DFT results

When Co$_7$Mn (Fm-3m) is calculated with GGA-PBEsol, the magnetic moment is 11.70 μB per formula unit.